Simulation summary

r2SCAN+rVV10 gives an InP(100)/CdSnP2(100) junction, fit 2 a smallest atom-to-atom distance between the two slabs of 2.49 Å.
r2SCAN+rVV10 gives a Co2FeAl(111)/InGaO3(0001) junction a shortest nearest-neighbour distance across the interface of 1.76 Å and an interface dipole Δ of -0.39 eV.
r2SCAN+rVV10 gives a NiGe(001)/cubic ZnS(100) junction a shortest nearest-neighbour distance across the interface of 2.42 Å and an interface dipole Δ of 0.0339 eV.
r2SCAN+rVV10 predicts that P6/mmm LaGa2(10-11) on R-3m NaHF2(01-12) has a shortest nearest-neighbour distance across the interface of 2.52 Å and an interface dipole Δ of 1.13 eV.
r2SCAN+rVV10 predicts that a BiOI(001)/SrBi2Ta2O9(100) junction has a shortest nearest-neighbour distance across the interface of 3.34 Å and an interface dipole Δ of -0.457 eV.
r2SCAN+rVV10 gives a body-centered cubic W(100)/PbS(100) junction a shortest nearest-neighbour distance across the interface of 2.40 Å and an interface dipole Δ of 0.13 eV.
r2SCAN+rVV10 gives a MgO(100)/cubic C(110) junction, fit 2 a shortest nearest-neighbour distance across the interface of 2.98 Å.
r2SCAN+rVV10 gives a TaB2(10-11)/TbVO4(110) junction a shortest nearest-neighbour distance across the interface of 2.05 Å and an interface dipole Δ of -0.23 eV.
r2SCAN+rVV10 gives a Pt(100)/HgF2(111) junction, fit 3 a shortest nearest-neighbour distance across the interface of 2.25 Å and an interface dipole Δ of -0.633 eV.
r2SCAN+rVV10 gives a Pt(100)/AgCuS(010) junction a shortest nearest-neighbour distance across the interface of 2.28 Å and an interface dipole Δ of 0.456 eV.
r2SCAN+rVV10 gives a NbB2(10-11)/Bi2Te3(0001) junction a shortest nearest-neighbour distance across the interface of 2.42 Å.
r2SCAN+rVV10 predicts that P-62m Pd2Si(10-10) on Fm-3m Ca(110), fit 3 has a shortest nearest-neighbour distance across the interface of 2.78 Å and a work function of Pd2Si minus that of Ca of 1.79 eV.
r2SCAN+rVV10 gives a SrPd5(11-21)/AlN(10-10) junction a shortest nearest-neighbour distance across the interface of 2.08 Å and an interface dipole Δ of -0.50 eV.
r2SCAN+rVV10 gives a WTe2(001)/NaI(110) junction a shortest nearest-neighbour distance across the interface of 3.44 Å and an interface dipole Δ of -0.12 eV.
r2SCAN+rVV10 gives a Sr3SnO(110)/InAs(110) junction a shortest nearest-neighbour distance across the interface of 2.74 Å and an interface dipole Δ of -2.30 eV.
r2SCAN+rVV10 predicts that a V3Sn(111)/Pd3P2S8(0001) junction has a shortest nearest-neighbour distance across the interface of 2.28 Å and an interface dipole Δ of -1.41 eV.
r2SCAN+rVV10 gives an In(101)/LaSF(001) junction a shortest nearest-neighbour distance across the interface of 2.78 Å and an interface dipole Δ of -0.531 eV.
r2SCAN+rVV10 predicts that a GdTaO4(11-1)/SiO2(001) [I-42d] junction has a shortest nearest-neighbour distance across the interface of 1.63 Å and an interface dipole Δ of -2.80 eV.
r2SCAN+rVV10 gives R-3c Ti2O3(0001) on P-3m1 Pr2O2S(0001) a shortest nearest-neighbour distance across the interface of 1.87 Å and an interface dipole Δ of 2.07 eV.
r2SCAN+rVV10 predicts that a NiAl(110)/Rb2Te(110) junction has a shortest nearest-neighbour distance across the interface of 2.75 Å and an interface dipole Δ of 3.00 eV.
r2SCAN+rVV10 gives a MoSi2(110)/Pr2O2S(0001) junction a shortest nearest-neighbour distance across the interface of 1.74 Å and an interface dipole Δ of 1.33 eV.
r2SCAN+rVV10 gives a Ta2Ni(110)/hexagonal CdS(0001)A junction a shortest nearest-neighbour distance across the interface of 2.52 Å and an interface dipole Δ of 0.210 eV.
r2SCAN+rVV10 predicts that a Pd3Sn(111)/In2Ge2O7(110) junction has a shortest nearest-neighbour distance across the interface of 2.14 Å and an interface dipole Δ of -0.620 eV.
r2SCAN+rVV10 gives a Cu(110)/BeSe(110) junction a shortest nearest-neighbour distance across the interface of 2.37 Å and an interface dipole Δ of -0.141 eV.
r2SCAN+rVV10 predicts that a Ni2Ge(101)/La2Si2O7(001) junction has a shortest nearest-neighbour distance across the interface of 1.95 Å and an interface dipole Δ of 0.86 eV.
r2SCAN+rVV10 gives a LaMg3(111)/CaSnF6(01-12) junction a shortest nearest-neighbour distance across the interface of 1.91 Å and an interface dipole Δ of -1.87 eV.
r2SCAN+rVV10 predicts that P63/mmc AuSn(10-11) on P213 RuSi(100) has a shortest nearest-neighbour distance across the interface of 2.54 Å.
r2SCAN+rVV10 predicts that Fm-3m Co(111) on Pnma SrZnO2(001) has a shortest nearest-neighbour distance across the interface of 1.97 Å and an interface dipole Δ of 1.72 eV.
r2SCAN+rVV10 predicts that a monoclinic MoTe2(001)/ZnRh2O4(111) junction has a shortest nearest-neighbour distance across the interface of 2.58 Å and an interface dipole Δ of 0.393 eV.
r2SCAN+rVV10 predicts that Pm-3m ScAl3(110) on F-43m BN(110) has a shortest nearest-neighbour distance across the interface of 2.04 Å and an interface dipole Δ of -0.98 eV.
r2SCAN+rVV10 predicts that a Ti2O(10-10)/SnO2(101) junction has a shortest nearest-neighbour distance across the interface of 1.96 Å and an interface dipole Δ of -1.59 eV.
r2SCAN+rVV10 predicts that a Cu3Ge(100)/MgSb2O6(101) junction has a shortest nearest-neighbour distance across the interface of 1.95 Å and an interface dipole Δ of -0.425 eV.